Calculated properties

Compound  Symmetry  System  Functional  Result
4H-SnS2  P63mc  electrons  HSE06 with spin–orbit coupling  largest ratio of power factor to scattering time at 300 K 9.5 ×10¹⁰ W/(m K² s); largest ratio of power factor to scattering time at 600 K 28 ×10¹⁰ W/(m K² s); largest ratio of power factor to scattering time at 900 K 56 ×10¹⁰ W/(m K² s)
trirutile zinc tantalate  -  hole carriers  r2SCAN with spin–orbit coupling  peak relaxation-time-normalized power factor at 300 K with S at least 100 μV K⁻¹ in absolute value 6.2 ×10¹⁰ W/(m K² s)